| Formula | Theory | Remark | Result |
|---|---|---|---|
| PtTe2 on GaGeTe | r2SCAN+rVV10 with HSE06 band edges | this method failed a lab check: barrier for holes | valence band discontinuity ΔE_v (positive if higher in GaGeTe) -0.833 eV |
| 1L-MgAl2Se4/1L-MoTe2 | r2SCAN+rVV10 with HSE06 band edges | this method failed a lab check: barrier for holes | valence band discontinuity ΔE_v (positive if higher in MoTe2) 0.309 eV |
| 1L-BiOBr/1L-ZrSe2 | r2SCAN+rVV10 with HSE06 band edges | this method failed a lab check: barrier for holes | valence band discontinuity ΔE_v (positive if higher in ZrSe2) 1.92 eV |
| 1L-CdI2/1L-PtTeS | r2SCAN+rVV10 with HSE06 band edges | this method failed a lab check: barrier for holes | valence band discontinuity ΔE_v (positive if higher in PtTeS) 0.246 eV |